Ga$_{5}$La$_{3}$Pt in #189 by DFT-PBEsol -> volume of the unit cell (9 atoms) 195.9 Å³
FeSi-type RuSi in #198 by DFT-PBE -> volume of the unit cell (8 atoms) 106.3 Å³
La3AuC in P21/m by DFT-r2SCAN -> volume of the unit cell 275.5 Å³, number of atoms in the cell 10
HfSc3 in P-6m2 by DFT-r2SCAN -> volume of the unit cell (4 atoms) 96.39 Å³
WC-type SeZr by HISS -> volume of the unit cell 39.32 Å³, number of formula units Z 1
TiSn2S2Se4 in C2/m by r2SCAN+D3(BJ) -> volume of the unit cell (18 atoms) 432.1 Å³
AlGe$_{2}$La$_{2}$Pt in #44 by DFT-PBE -> volume of the unit cell (Z = 2) 283.3 Å³
B$_{2}$FeNi in #11 by DFT-PBEsol -> volume of the unit cell 61.41 Å³, number of atoms in the cell 8
BeCu$_{2}$GeSe$_{4}$ in #40 by MACE-MPA-0 (machine-learned potential) -> volume of the unit cell 673.4 Å³, number of formula units Z 4
Cd$_{2}$Mg$_{2}$S$_{3}$Te in #160 by vdW-DF3-opt2 -> volume of the unit cell (hexagonal axes) 637.9 Å³, number of formula units Z 3
Al$_{4}$As$_{5}$Ga in #160 by r2SCAN+D3(BJ) -> volume of the unit cell (hexagonal axes) 676.4 Å³, number of formula units Z 3
Bi$_{2}$CaO$_{6}$ in #162 by DFT-r2SCAN -> volume of the unit cell 133.4 Å³, number of atoms in the cell 9, volume per atom 14.83 Å³
LaNaO$_{12}$Sr$_{2}$Ti$_{4}$ in #111 by DFT-PBE -> volume of the unit cell (Z = 1) 240.4 Å³, volume per atom 12.02 Å³
S$_{2}$SeTe$_{2}$Zn$_{5}$ in #8 by DFT-HSE06 -> volume of the unit cell 478.9 Å³, number of formula units Z 2
Cu$_{2}$NbSb$_{6}$Ta$_{3}$ in #42 by PET-OMAD-S (machine-learned potential) -> volume of the unit cell 923.6 Å³, number of formula units Z 4
F$_{6}$Li$_{2}$MoNa in #146 by r2SCAN+U -> volume of the unit cell (hexagonal axes) 350.4 Å³, number of atoms in the cell 30, volume per atom 11.68 Å³
C$_{5}$Si$_{3}$ in #215 by GFN1-xTB (tight binding) -> volume of the unit cell (Z = 1) 77.22 Å³, volume per atom 9.652 Å³
NaBeN in P63/mmc by r2SCAN+rVV10 -> volume of the unit cell (Z = 2) 58.98 Å³, volume per atom 9.830 Å³
AuO$_{8}$RbS$_{2}$ in #2 by DFT-r2SCAN -> volume of the unit cell 176.3 Å³, number of formula units Z 1
Br$_{2}$PdSe$_{6}$ in #2 by DFT (LDA) (remark: doubtful: it relaxed to a cell whose proportions differ from the given one's by over 8%) -> volume of the unit cell 214.1 Å³, number of formula units Z 1
Mg$_{2}$MnZr$_{2}$ in #139 by CHGNet 0.3.0 (machine-learned potential) -> volume of the unit cell 204.6 Å³, number of atoms in the cell 10
Ba$_{3}$Ni in #65 by r2SCAN+rVV10 -> volume of the unit cell 380.4 Å³, number of formula units Z 2
Al$_{2}$Hg$_{3}$Se$_{6}$ in #146 by DFT-r2SCAN -> volume of the unit cell (hexagonal axes, 33 atoms) 917.4 Å³, volume per atom 27.80 Å³
GeIn$_{2}$N$_{4}$Zn in #121 by DFT-r2SCAN -> volume of the unit cell 214.8 Å³, number of formula units Z 2
Ba$_{2}$O$_{9}$SrTi$_{3}$ in #65 by SevenNet-l3i5 (machine-learned potential) -> volume of the unit cell 385.4 Å³, number of formula units Z 2
AlCrMn in #107 by WC -> volume of the unit cell 70.13 Å³, number of atoms in the cell 6, volume per atom 11.69 Å³
Pd2CuSn in P4/mmm by optB88-vdW -> volume of the unit cell (4 atoms) 63.22 Å³
LaMgSn in #139 by SevenNet-l3i5 (machine-learned potential) -> volume of the unit cell 347.8 Å³, number of atoms in the cell 12
KBiTi2O6 in R3 by DFT-r2SCAN -> volume of the unit cell (hexagonal axes, Z = 3) 371.0 Å³, volume per atom 12.37 Å³
orthorhombic PtSi in #62 by DFT-PBE -> volume of the unit cell 123.1 Å³, number of atoms in the cell 8, volume per atom 15.39 Å³
CN$_{2}$Nb$_{2}$Zr in #107 by DFT-r2SCAN -> volume of the unit cell (Z = 2) 137.3 Å³
Cd$_{6}$GeMg$_{11}$Se$_{30}$Zn$_{12}$ in #1 by HSEsol -> volume of the unit cell 1496 Å³, number of atoms in the cell 60